Calculations on YAg5Zn7 in Imm2 with r²SCAN yield an enthalpy of formation of -0.09 eV per atom.

Calculations on Mg3P8 in C2 with r²SCAN yield an enthalpy of formation of -0.43 eV per atom.

Calculations on Ba2ZnTaO6 in Fm-3m with r²SCAN+rVV10 yield an enthalpy of formation of -2.80 eV per atom.

Calculations on YGaO3 in Pm-3m with r²SCAN yield an enthalpy of formation of -2.78 eV per atom.

Calculations on TaAu3 in P-6m2 with DFT-LDA (remark: doubtful: it includes the strain energy of another functional's geometry) yield an enthalpy of formation of -0.01 eV per atom.

Calculations on AgCu8 in I4/mmm with r²SCAN yield an enthalpy of formation of 0.04 eV per atom.

Calculations on LaNb3Ga2B4 in P-6m2 with r²SCAN yield an enthalpy of formation of -0.58 eV per atom.

With vdW-DF2, we obtain for TaPt3 in P2_1/m an enthalpy of formation of -0.65 eV per atom.

Calculations on Ca3Ag2 in P4/mbm with r²SCAN yield an enthalpy of formation of -0.27 eV per atom.

Calculations on La6Co2Rh in P-31m with r²SCAN+rVV10 yield an enthalpy of formation of -0.12 eV per atom.

With r²SCAN, we obtain for Rb2KNpF8 in I-4m2 an enthalpy of formation of -3.39 eV per atom.

With rSCAN, we obtain for MoWB2O8 in P-4 (1 + 1 superlattice) (remark: doubtful: it includes the strain energy of another functional's geometry) an enthalpy of formation of -2.11 eV per atom.

With r²SCAN+rVV10, we obtain for ZnSnSbP in I2_12_12_1 an enthalpy of formation of -0.12 eV per atom.

Calculations on Cu16Cd7CrO32 in I-4 with r²SCAN+U yield an enthalpy of formation of -0.87 eV per atom.

With GGA-PBEsol, we obtain for ordered Ba0.5Sr0.5In0.25Ga0.75Al in I4mm an enthalpy of formation of -0.40 eV per atom.

Calculations on Ag3MnSe4 in I-42m with r²SCAN+rVV10 yield an enthalpy of formation of -0.17 eV per atom.

Calculations on CaMg2Hg3O6 in C2/m with MACE-MPA-0 (machine-learned potential) yield an enthalpy of formation of -1.71 eV per atom.

Calculations on C12H15Br3 in P-1 with r²SCAN+rVV10 yield an enthalpy of formation of -0.10 eV per atom.

Calculations on Ga3AlN2As2 in Cm with MS-PBEl yield an enthalpy of formation of -0.16 eV per atom.

Calculations on Cs2CdZrS4 in Fddd with r²SCAN+rVV10 yield an enthalpy of formation of -1.46 eV per atom.

Calculations on TiV5GaAl in Cmmm with r²SCAN yield an enthalpy of formation of -0.23 eV per atom.

Calculations on ordered Sn0.2Ge0.8 in R3m with r²SCAN yield an enthalpy of formation of 0.05 eV per atom.

With r²SCAN, we obtain for Ti3Pt3GeSi2 in Imm2 an enthalpy of formation of -1.04 eV per atom.

With r²SCAN+rVV10, we obtain for IrBi4Br2 in C2/m an enthalpy of formation of -0.30 eV per atom.